Computed values

With r2SCAN, we obtain for Ni₇AlGe₂ in No. 139 a width of hyperbolic range of 0.00 eV and a mean interband ε2 from 800 to 2500 nm of 53.
With r2SCAN+rVV10, we obtain for ordered Cs₀.₅Na₀.₅Br in No. 129 an energy of formation of -1.9 eV per atom.
With HSE06, we obtain for Al₂CS in No. 122 a calculated band gap of 2.5 eV.
Calculations on Cd₃BeS₄ in No. 121 with r2SCAN shifted to the HSE06 gap yield a calculated onset above band gap of 0.04 eV, an onset of direct absorption at 10 per μm of 3.87 eV, a direct absorption at 589 nm of 0.00 per μm and an efficiency of an ideal solar cell 0.5 μm thick by direct absorption of 7.9 %.